{"compound": "Ti4C2PS", "space_group": "P-6m2", "method": "r2SCAN+SOC", "volume [Å³/atom]": 12.5}
{"compound": "Ra2 Se3 Sr1", "space_group": "P-3m1, trigonal", "system": "Se vacancy, 2d site at (1/3, 2/3, 0.85), at the chemical potential limit minimizing the defect formation energy", "method": "r2SCAN+rVV10 with HSE06 band edges", "remark": "further charges may be stable", "formation energy with Fermi level in mid gap [eV]": -0.72}
{"compound": "S2 Zr5", "space_group": "C2/c, monoclinic", "method": "r2SCAN meta-GGA", "nearest neighbours (Zr–S) [Å]": 2.55}
{"compound": "CsMnCl3·2H2O", "space_group": "Pcca, orthorhombic", "method": "r2SCAN+U", "elastic constant (C44) [GPa]": 5.5, "elastic constant (C55) [GPa]": 9.5, "elastic constant (C66) [GPa]": 6.6}